According to r2SCAN+U+rVV10, Cl8Fe2PdRb (C2/m) has a main component V_zz of the EFG tensor at Rb of -3.24 ×10²¹ V/m², a rubidium electric field gradient (EFG) asymmetry parameter of 0.77, an abs(C_Q) for Rb of 10.5 MHz, a highest ν_NQR(Rb) of 5.72 MHz, a main component V_zz of the EFG tensor at Fe of 4.07 ×10²¹ V/m² and an iron electric field gradient (EFG) asymmetry parameter of 0.78.
According to HSE06, CoNiP4W2 (P-3m1) has a lowest q = 0 optical phonon frequency ν_opt (minus sign if imaginary) of 98.74 1/cm.
At the r2SCAN+rVV10 with HSE06 band edges level, the Sb(Se) defect in ScSe3Si (R-3) (remark: further charges may be stable) shows a free-to-bound emission linewidth at 300 K (hole capture in charge state -1) of 0.29 eV.
At the HSE06 level, Al3PSb2 (P3m1) (-1.6% uniaxial strain along [0001]) shows a theoretical electronic band gap of 0.92 eV.